First-principles data

[r²SCAN] monoclinic V6SiC3 (P2_1/m): spectral width of the hyperbolic regime = 0.00 eV, average interband ε₂ between 800 and 2500 nm = 43
[r²SCAN] tetragonal CaLaCuAl7 (P4mm): minimum copper–aluminum bond distance d_min = 2.40 Å, shortest Al–Al distance = 2.55 Å, minimum calcium–aluminum bond distance d_min = 3.20 Å, minimum lanthanum–aluminum bond distance d_min = 3.25 Å